Simulation summary

Compound, Symmetry, Theory, Remark, Total spin moment [μB/formula unit]
Ga4ZnON4, Imm2, HSE06, -, 0.00
L21 SnCo2Hf, -, vdW-DF-cx, -, 1.94
Heusler Co2FeIn, Fm-3m, r2SCAN, -, 5.55
lithium calcium antimonide LiCaSb, F-43m, r2SCAN+rVV10, -, 0.00
iron nickel boride Fe3NiB2, Fmm2, LDA, -, 4.15
Ti-Mo-Sn compound TiMo3Sn2, P3m1, r2SCAN, the magnetic order is undecided, 0.2
FeZn2SbO6, R3, r2SCAN+U, -, 0.00
PrBO3, Pna21, PBE, 4f moments left out, 0.00
zirconium ruthenium phosphide ZrRu6P4, P-6m2, r2SCAN, -, 0.00
Fe10O9F11, P1, r2SCAN+U, -, 1.00
Ca4OF6, P42/nmc, r2SCAN, -, 0.00
Na-Pd compound NaPd2, Fd-3m, r2SCAN, -, 0.00
Rb4CuO4, C2/m, r2SCAN, -, 1.00
HgSb2O6, P-31m, HSE06, -, 0.00
TlHg3TiTa3O14, R-3m, r2SCAN+rVV10, -, 0.00
NbTeSe, P3m1, optB86b-vdW, -, 0.00
magnesium tin oxide MgSnO, I4/mmm, r2SCAN+rVV10, -, 0.00
potassium copper sulfide KCu7S4, P1, r2SCAN, -, 0.00
rubidium vanadium chloride RbVCl3, P63/mmc, PBE, other calculations of this phase find no net moment, 3.0
Ti2AgN, P-3m1, r2SCAN, the magnetic order is undecided, 0.14
GaLiGeSiN4, Pc, r2SCANh, -, 0.00
Heusler Ni2MnSn, Fm-3m, LDA, -, 3.8
Ga4SnSb2Se, I-42m, HSEsol, -, 0.00
strontium vanadium manganese oxide Sr5V3Mn2O15, P-3m1, PBE+U, another spin order may be lower, 9.0
copper silicide Cu2Si, I4/mmm, r2SCAN, -, 0.00
Mg2VPd8, C2/m, r2SCAN, -, 0.00
MnBiSbS4, P21, r2SCAN+rVV10, -, 0.00
NaFeSe2O8, C2/m, PBE, -, 0.00
Li-Mg-Pt compound LiMg2Pt2, Immm, PBEsol, -, 0.00
KMgCl3, Pnma, r2SCAN, -, 0.00
AgTl2SbSe4, I-42m, r2SCAN, -, 0.00
cesium iron oxide Cs7Fe2O8, P21/c, r2SCAN+U, -, 7.00